DFT results

Q: What does r2SCAN, against HSE06's band edges give for Co at the Al position in ordered Ga₀.₂₅Al₀.₇₅P (No. 215)?
A: The EC − ED is 1.86 eV, the acceptor ionization energy ΔEA from the valence band edge is 0.74 eV, the energy separation between the deepest defect level and the nearest band edge is 0.74 eV, the defect PL peak position is 1.29 eV and the defect capture barrier Eb (classical) is 1.47 eV.

Q: What does r2SCAN, against HSE06's band edges give for a missing O atom in Ba₄ZrO₆ (No. 167)?
A: The EC − ED is 0.76 eV and the energy separation between the deepest defect level and the nearest band edge is 1.81 eV.

Task: estimate the r2SCAN, against HSE06's band edges result for interstitial H in Be₃ZnPo₄ (No. 31).
Answer: EC − ED 1.57 eV, acceptor ionization energy ΔEA from the valence band edge 0.25 eV, energy separation between the deepest defect level and the nearest band edge 0.25 eV and formation energy of H_i⁺ at the VBM 1.62 eV

Q: What does r2SCAN, against HSE06's band edges give for N at the O position in LaYO₂(O₂) (No. 8)?
A: The EC − ED is 3.58 eV, the acceptor ionization energy ΔEA from the valence band edge is 2.77 eV, the defect capture barrier Eb (classical) is 0.57 eV and the acceptor-related photoluminescence band maximum ħω_max is 1.62 eV.

Task: estimate the r2SCAN+rVV10, against HSE06's band edges result for Zn at the Ga position in Ga₇Te₁₀ (No. 155).
Answer: EC − ED 1.18 eV, acceptor ionization energy ΔEA from the valence band edge 0.46 eV and energy separation between the deepest defect level and the nearest band edge 0.46 eV

Task: estimate the r2SCAN, against HSE06's band edges result for interstitial H in wurtzite AlSb.
Answer: EC − ED 1.10 eV, acceptor ionization energy ΔEA from the valence band edge 0.51 eV, energy separation between the deepest defect level and the nearest band edge 0.51 eV and formation energy of H_i⁺ at the VBM 1.49 eV

Q: What does r2SCAN, against HSE06's band edges give for interstitial S in protoenstatite (MgSiO₃)?
A: The EC − ED is 4.72 eV, the acceptor ionization energy ΔEA from the valence band edge is 3.92 eV and the energy separation between the deepest defect level and the nearest band edge is 2.71 eV.

Q: What does r2SCAN, against HSE06's band edges give for interstitial Cu in CdBe2Se3 (Fdd2)?
A: The EC − ED is 0.66 eV and the energy separation between the deepest defect level and the nearest band edge is 0.66 eV.